First-principles data

HSE06 gives TiPd5P (space group #123) a volume of 14.8 Å³ per atom. optB88-vdW gives Sr2CAs2ClBr (space group #8) a volume of 29.8 Å³ per atom. r²SCAN+rVV10 predicts that ordered MgSn0.5Si0.5P2 (space group #1) has a volume of 22.8 Å³ per atom. r²SCAN+rVV10 gives KCr2Te4 (space group P2/m) a volume of 31.3 Å³ per atom. r²SCAN+rVV10 gives ordered PbTe0.5Se0.5 (space group #166) a volume of 31.4 Å³ per atom. PET-OMat-S (machine-learned potential) predicts that InAl2GaP3Sb (space group Imm2) has a volume of 24.3 Å³ per atom. r2SCAN gives a random alloy of In0.75Y0.25N (space group #186) a volume of 16.2 Å³ per atom. r2SCAN gives Sr2NiNbO6 (space group I4/m) a volume of 12.0 Å³ per atom. r2SCAN predicts that IrPtGe2 (space group P21/m) has a volume of 16.0 Å³ per atom. r2SCAN gives Na4Sn3S8 (space group #15) a volume of 24.5 Å³ per atom. rVV10 gives C7NH3Se (space group #1) a volume of 11.7 Å³ per atom. HSE06 gives Ta4InC2P (space group #187) a volume of 14.5 Å³ per atom.